formula  space group  system  functional  result
V3Cr3Sb2  R32  at a pressure of 20 GPa  PBEsol+DMFT  largest screened d-shell local moment in the paramagnetic phase 0.232 μ_B; largest instantaneous d-shell magnetic moment 1.962 μ_B; quasi-particle mass in units of the bare band mass 1.283
Ti2Ge  I4/mmm  -  PBEsol+DMFT  largest screened d-shell local moment in the paramagnetic phase 0.093 μ_B; largest instantaneous d-shell magnetic moment 1.647 μ_B; quasi-particle mass in units of the bare band mass 1.182
Co2NiAl  I-4m2  -  PBEsol+DMFT  largest screened d-shell local moment in the paramagnetic phase 0.861 μ_B; largest instantaneous d-shell magnetic moment 1.587 μ_B
CrPd3As2  Ibam  -  PBEsol+DMFT  largest screened d-shell local moment in the paramagnetic phase 2.025 μ_B; largest instantaneous d-shell magnetic moment 2.777 μ_B
Ba2CuAuO4  P4/mmm  -3% biaxial strain parallel to (100)  PBEsol+DMFT  largest screened d-shell local moment in the paramagnetic phase 0.027 μ_B; largest instantaneous d-shell magnetic moment 0.510 μ_B; quasi-particle mass in units of the bare band mass 1.002
PdNi5Te6Se2  R3m  at a pressure of 0.5 GPa  PBEsol+DMFT  largest screened d-shell local moment in the paramagnetic phase 0.125 μ_B; largest instantaneous d-shell magnetic moment 1.038 μ_B; quasi-particle mass in units of the bare band mass 1.236
NiZn2Al  P6_3/mmc  -  PBEsol+DMFT  largest screened d-shell local moment in the paramagnetic phase 0.016 μ_B; largest instantaneous d-shell magnetic moment 0.882 μ_B; quasi-particle mass in units of the bare band mass 1.056
TiMo5PtAl  Pmm2  -  PBEsol+DMFT  largest screened d-shell local moment in the paramagnetic phase 0.153 μ_B; largest instantaneous d-shell magnetic moment 1.778 μ_B